Calculated properties

DFT-r2SCAN predicts that RaBa2Lu2UO9 in No. 194 has a density of 8.18 g/cm³ and a cohesive energy of 6.44 eV/atom.